Formula  Symmetry  Theory  Result
K₃Rb₂CsTeS₂Se₃  P1, no. 1  r²SCAN  conventional cell volume (12 atoms) 459.9 Å³
Te₂Se  P6₃mc, no. 186  r2SCAN+D3(BJ)  conventional cell volume (Z = 2) 181.9 Å³
rock-salt titanium(III) nitride  Fm-3m, no. 225  GGA-PBE  conventional cell volume (8 atoms) 77.24 Å³
AlLuLa₂O₆  R-3, no. 148  GGA-PBE  conventional cell volume (hexagonal axes, 30 atoms) 387.1 Å³
vanadium trifluoride oxide  Imm2, no. 44  r2SCAN+rVV10  conventional cell volume 121.9 Å³; number of formula units Z 2
disodium peroxide  P4₂/mmc, no. 131  MACE-MPA-0 (machine-learned potential)  conventional cell volume (4 atoms) 68.88 Å³
Sr2Cu(SeO3)3  P-1  r²SCAN  conventional cell volume (Z = 2) 448.8 Å³
4H-germanium  -  r²SCAN  conventional cell volume (8 atoms) 182.4 Å³
MnGeO₅B  P2₁/c, no. 14  r2SCAN+U  conventional cell volume 583.0 Å³; number of formula units Z 8
Au₉MnHf₂  P4/mmm, no. 123  PET-OMat-S (machine-learned potential)  conventional cell volume (Z = 1) 219.7 Å³
Hg2O  C2221  r2SCAN+rVV10  conventional cell volume 229.3 Å³; number of atoms in the cell 12; volume per atom 19.11 Å³
Nb₃Mg  Pm-3n, no. 223  PET-OMat-S (machine-learned potential)  conventional cell volume 149.6 Å³; number of formula units Z 2; volume per atom 18.70 Å³
NiBTe3  P-1  r²SCAN  conventional cell volume (40 atoms) 953.2 Å³
yttrium diselenide  P4/nmm, no. 129  AM05  conventional cell volume (Z = 2) 134.8 Å³
FeLaBaO₄  I4mm, no. 107  HSE  conventional cell volume 203.7 Å³; number of formula units Z 2
Ru₃Mn  P6₃/mmc, no. 194  r²SCAN  conventional cell volume 107.8 Å³; number of atoms in the cell 8